Computed values

When C6H24N4O8 (P-1, No. 2) is calculated with r²SCAN+rVV10, the hull distance is 176 meV/atom, the energy of cohesion is 3.98 eV/atom and the density is 1.47 g/cm³.

We ran rVV10 on SSe5SnZr2 (P3m1, No. 156) and found that its directional harmonic mean hole mass ⟨1/mh*⟩⁻¹ is 0.292 mₑ, its isotropic shear modulus μ (Hill approximation) is 19.88 GPa, its VRH Young's modulus is 50.16 GPa, its C11 is 106.2 GPa and its C12 is 26.04 GPa.

When BiCdClO2 (P21/m, No. 11) (temperature: 300 K) is calculated with r²SCAN+rVV10, the frequency at which the normalised accumulated lattice thermal conductivity for 100 nm crystallites reaches 50% is 49 1/cm and the frequency at which the normalised accumulated lattice thermal conductivity for 100 nm crystallites reaches 90% is 374 1/cm.

We ran r²SCAN with HSE06 band edges on Mn on Al's site in Al2SiO5 (Pnnm) (site 4e at 0 0 0.24) and found that its number of unpaired spins in charge state +1 is 3, its number of unpaired spins in charge state 0 is 4 and its number of unpaired spins in charge state -1 is 5.

We ran r²SCAN with spin–orbit coupling on Mg7(HPO4)4(PO4)2 (P-1) and found that its VB spin splitting is 0.00 meV, its valence-band spin-splitting constant is 0.00 eV Å, its conduction-band spin splitting is 0.00 meV and its conduction-band spin-splitting coefficient α is 0.00 eV Å.

When BaTmCuFeO5 (P4mm) is calculated with r²SCAN+U (remark: 4f moments left out), the magnetic moment is 0.00 Bohr magnetons per atom.

We ran r2SCAN on Co3NiP2 (Pmc21, No. 26) and found that its magnetic moment is 0.00 Bohr magnetons per atom.

When Cs2H2Po (C2/c, No. 15) is calculated with r²SCAN+rVV10, the hull distance is 0.0 meV/atom, the energy of cohesion is 2.43 eV/atom, the density is 4.36 g/cm³ and the E_form (SOC) is -0.654 eV/atom.